Computed values

| Compound | Symmetry | Functional | Result |
|---|---|---|---|
| NbAgZn2 | P4/mmm, #123 | DFT-r2SCAN | free-carrier plasma energy without interband screening 5.64 eV; smallest eigenvalue of the unscreened plasma frequency tensor 4.43 eV; lowest plasmon energy ħω_pl 14.84 eV; LSPR quality factor −ε′/ε″ (λ = 633 nm) 0.12; solar energy absorption of an opaque layer 40 %; light transmittance τ_v of a 10 nm layer 29 % |
| AgAl | P-6m2, #187 | DFT-r2SCAN | free-carrier plasma energy without interband screening 6.73 eV; lowest plasmon energy ħω_pl 12.59 eV; LSPR quality factor −ε′/ε″ (λ = 633 nm) 0.42; solar energy absorption of an opaque layer 27 %; light transmittance τ_v of a 10 nm layer 11 %; width of the hyperbolic region 0.00 eV |